With r2SCAN meta-GGA, we obtain for BiAc2K3O6 (C2/m, No. 12) a mean electron effective mass of 5.90 m_e.
Calculations on a random alloy of Al0.246Ga0.754P (F-43m) with r2SCAN meta-GGA yield a volume of 20 Å³/atom.
With DFT (PBEsol), we obtain for Zr4N2SbS (P-6m2, No. 187) a lowest optical phonon at the zone centre (negative if imaginary) of 98.71 cm⁻¹.
Calculations on Cd2Ru (P4/mmm, No. 123) with MACE-MPA-0 (machine-learned potential) (remark: without LO-TO splitting) yield a highest zone-center phonon frequency of 197 cm-1.
Calculations on a native P interstitial (P(i)) in Ga2Ca3P4 (C2/c, No. 15) with r2SCAN with HSE06 band edges (remark: further charges may be stable) yield a zero phonon line (electron capture at charge +1) of 1.21 eV, a relaxation energy (electron capture at charge +1) of 0.72 eV, an emission peak if radiative (electron capture at charge +1) of 0.49 eV and an emission width at 300 K (electron capture at charge +1) of 0.47 eV.
With r2SCAN with HSE06 band edges, we obtain for HfC/GaP (001) (remark: this method failed a lab check: a barrier's change between two contacts on one III–V crystal; this method failed a lab check: a barrier's change between two nitrides or other such compounds on Si or Ge) an electron barrier of 0.947 eV and a hole barrier of 1.29 eV.
Calculations on the (210) surface of rock-salt BaTe (Fm-3m) (ending in half a plane of BaTe over BaTe) with r2SCAN+rVV10 yield an outer atoms move out from slab middle (Ba) of -0.12 Å and an outer atoms move out from slab middle (Te) of 0.01 Å.
With DFT (PBEsol), we obtain for CuAg (P4/mmm, No. 123) (+1% uniaxial strain along [100]) (remark: doubtful) a mean Fermi velocity of 11.73 10⁵ m/s and a uniaxial stress, positive in tension of 0.938 GPa.